Simulation summary

crystal, space group, functional, result
Ir2 Mg1, Fd3̄m, DFT (r2SCAN), unit cell volume 391.7 Å³; number of formula units Z 8
MgCdTe2, P4/mmm, vdW-DF3-opt2, unit cell volume 108.2 Å³; number of formula units Z 1; volume per atom 27.04 Å³
Mn1 O4 Sn1, P2₁/c, DFT (r2SCAN), unit cell volume 127.6 Å³; number of atoms in the cell 12; volume per atom 10.64 Å³
Cd3 In2 N8 P2 Zn1, P1, DFT (r2SCAN), unit cell volume 206.6 Å³; number of atoms in the cell 16
Hf2 O8 Si1 Zr1, I4̄m2, LAK, unit cell volume (Z = 2) 291.6 Å³
LaNi, Cmcm, vdW-DF-cx, unit cell volume (8 atoms) 174.3 Å³
Heusler Ru₂HfSn, -, DFT (LDA), unit cell volume 252.8 Å³; number of formula units Z 4
Ga4 La1 Pd2 Rh1, R3̄m, DFT (r2SCAN), "unit cell volume (hexagonal axes, Z = 3) 428.2 Å³"
MgFe2F6, P-1, r2SCAN+U, unit cell volume (18 atoms) 210.4 Å³
Al1 Ga1 N1 Sb1, Pmm2, DFT-PBEsol, unit cell volume 72.90 Å³; number of atoms in the cell 4
Zr2PdH2, I4/mmm, DFT-PBEsol, unit cell volume (10 atoms) 125.5 Å³
CoTe2, P-3m1, r2SCAN+D4, unit cell volume (Z = 1) 67.71 Å³; volume per atom 22.57 Å³
Be1 Li2 O2, P3₂21, DFT (r2SCAN), unit cell volume (Z = 3) 113.4 Å³
Pb2 Se3 Zn1, P3̄m1, SevenNet-l3i5 (machine-learned potential), unit cell volume (Z = 1) 156.8 Å³
As1 Ga1 P1 Tl1, P3m1, PET-OMat-S (machine-learned potential), unit cell volume (Z = 1) 104.6 Å³
Ge2 N2 O1, Cmc2₁, hybrid DFT (HSE06), unit cell volume (Z = 4) 277.9 Å³
Cs1 I6 K1 Pb2, P4/mmm, MACE-MPA-0 (machine-learned potential), unit cell volume 523.2 Å³; number of formula units Z 1
Cs2 La1 Lu1 S4, P3̄m1, r2SCAN+rVV10, unit cell volume (Z = 1) 237.8 Å³; volume per atom 29.72 Å³
RhPt2Cu4Ni, I4/mmm, MACE-MPA-0 (machine-learned potential), unit cell volume (16 atoms) 211.2 Å³; volume per atom 13.20 Å³
Ga2 In1 Pd7, I4/mmm, DFT (r2SCAN), unit cell volume 323.6 Å³; number of formula units Z 2; volume per atom 16.18 Å³
Nb2 S1 Se2 Sn2 Te5, Cm, rev-vdW-DF2, unit cell volume 675.0 Å³; number of atoms in the cell 24
Hf1 Ta4, C2/m, DFT (r2SCAN), unit cell volume (10 atoms) 187.8 Å³
Al₂S₃ (aluminium sulfide), R3̄c, MACE-MPA-0 (machine-learned potential), "unit cell volume (hexagonal axes, 30 atoms) 527.1 Å³"
Al1 Cu1 Se4 Zn2, I4̄2m, DFT (r2SCAN), unit cell volume (Z = 2) 354.2 Å³
Ga2AlAsSb2, Imm2, DFT (r2SCAN), unit cell volume 322.4 Å³; number of atoms in the cell 12
Ag2 Ca3 Si1, P4/mmm, rMS-RPBEl, unit cell volume 152.6 Å³; number of atoms in the cell 6
Hf1 S8 Ti3, R3̄m, r2SCAN+D3(BJ), "unit cell volume (hexagonal axes, 36 atoms) 735.7 Å³; volume per atom 20.44 Å³"
Hf2 O8 Ti1 Zr1, C222, DFT-PBE, unit cell volume 325.7 Å³; number of formula units Z 2; volume per atom 13.57 Å³
Br10 Ir1 Nd6, P1̄, r2SCAN+rVV10, unit cell volume (17 atoms) 572.0 Å³
AlInGa6Sb6As2, Imm2, DFT (r2SCAN), unit cell volume 902.6 Å³; number of formula units Z 2
calcite calcium carbonate, R3̄c, RPBE, unit cell volume (hexagonal axes) 398.4 Å³; number of formula units Z 6
Ba1 Bi1 Li2 P1, I4mm, DFT (LDA), unit cell volume 228.9 Å³; number of formula units Z 2